Calculated properties

r²SCAN predicts that MgZnIn (P6_3/mmc, #194) has a bulk resistivity times mean free path along the axis where the product is largest of 15.4 ×10⁻¹⁶ Ω m².
TASK gives a neutral As vacancy in Zr5Si2As (Fmmm) (32-atom cell) a near-Fermi-level density of states (DOS, window half-width ≈ 0.4 eV) of 0.782 states/eV per atom.
r²SCAN+U gives NiSeO2 (P1, #1) an average QTAIM atomic volume of Ni of 11.7 Å³, an average QTAIM atomic volume of Se of 19.5 Å³ and an average QTAIM atomic volume of O of 13.9 Å³.
r²SCAN with HSE06 band edges gives Cr on In's site in corundum-type In2O3 (R-3c) a ZPL energy for electron capture by the +2 charge state of 1.44 eV, a Franck–Condon relaxation energy on electron trapping by the +2 charge state of 0.82 eV, an average vibrational quantum for electron capture by a centre of charge +2 of 73 meV, a lower-bound Huang-Rhys factor for capture of an electron by the defect with charge +2 of 11.1, a configuration-coordinate crossing-point barrier for electron capture by the +2 charge state of 0.12 eV and a luminescence peak if a centre of charge +2 captures an electron radiatively of 0.62 eV.